Crystal & Symmetry & System & Theory & Result \\
\hline
Ag2In2Te3S & C2 & - & r2SCAN+rVV10 shifted to the HSE06 gap & computed onset–gap separation (E_onset − E_gap) 0.12 eV; energy at which direct absorption first reaches 10 per micrometre 2.20 eV; α at 589 nm (direct transitions only) 8.4 per μm; limiting efficiency of a 0.5-micrometre-thick solar cell based on the direct absorption spectrum 29.3 % \\
CsIrTe2 & P63/mmc & - & SOGGA11 & lowest ω_opt(Γ) (< 0 if imaginary) 18.98 cm⁻¹ \\
LiTiO2 & P-1 & - & HSE & size of the largest magnetic moment inside any titanium atomic sphere 0.70 μ_B \\
ZrPt2S2Se4 & Cm & Sb substituting for S (next to 1 Pt and 2 Zr), 25% Sb & HSE06+D3(BJ) & computed largest eigenvalue gap in the neighborhood of the Fermi level 0.234 eV; computed ε(lowest unoccupied) − ε(highest occupied) 0.000 eV \\
TaNbMo2P4 & Amm2 & - & PET-OMat-S (machine-learned potential) & lowest ω_opt(Γ) (< 0 if imaginary) 124.1 cm⁻¹ \\
Rb2Pb(CO3)2 & R-3m & - & r2SCAN shifted to the HSE06 gap+SOC & n∞ 1.74; electronic contribution to the dielectric constant 3.01; index of refraction n for 589 nm light 1.77; birefringence in the long-wavelength limit 0.157; Δn(589 nm) 0.175; reciprocal dispersive power 30 \\
LiInSe2 & Pna21 & In on Li's site & r2SCAN+rVV10 with HSE06 band edges & number of unpaired electrons (q = +2) 0.00; number of unpaired electrons (q = +1) 1; number of unpaired electrons (q = 0) 0.00 \\
RaEuTa2O7 & Immm & - & r²SCAN & density of states at the Fermi energy including spin-orbit interaction 0.26 per eV per atom \\
Rb2HgCdF6 & Fm-3m & - & r²SCAN & formation energy relative to the convex hull 7 meV per atom; E_coh 3.27 eV atom⁻¹; density 5.53 g/cm^3; heat of formation with spin-orbit effects included -2.429 eV atom⁻¹ \\
K4PtP2S8 & P-1 & - & r2SCAN+rVV10 & principal EFG component Vzz at the P site 2.67 ×10²¹ V/m²; (Vxx − Vyy)/Vzz at the P site 0.85 \\
Ba2TbSbO6 & Fm-3m & conduction-band electrons & HSE & Seebeck coefficient at 900 K and a carrier concentration of 1e+18 cm⁻³ -528 uV/K; Seebeck coefficient at 900 K and a carrier concentration of 1e+19 cm⁻³ -333 uV/K; Seebeck coefficient at 900 K and a carrier concentration of 1e+20 cm⁻³ -168 uV/K \\
Mg5Al6O14 & C2/m & compare: mixture & GGA-PBEsol & V_PBEsol 9.47 Å³ per atom; E_form at the PBEsol level -2.947 eV atom⁻¹ \\
Zr4NiCu & I422 & Ta replacing Zr (Ta_Zr), 1 in every 16 substituted & r²SCAN & density of states within about 0.4 eV of the Fermi energy 1.086 states/eV per atom \\
Cr5Al8 & R3m & - & r²SCAN & real part of the relative permittivity at 633 nm 4.5; ε2 at 633 nm 26 \\
BaTh2ZnP4 & Cmcm & - & r2SCAN+rVV10 & formation energy relative to the convex hull 4 meV per atom; E_coh 5.22 eV atom⁻¹; density 6.32 g/cm^3; heat of formation with spin-orbit effects included -1.375 eV atom⁻¹ \\
CuNiP2O7 & C2 & - & r2SCAN+U and HSE06 & highest electromechanical coupling k² in the thickness-shear mode 20.5 %; highest transverse thin-film piezoelectric coefficient e31,f 2.46 C/m2; maximum piezoelectric energy-harvesting figure of merit (FOM) 34.6 GPa \\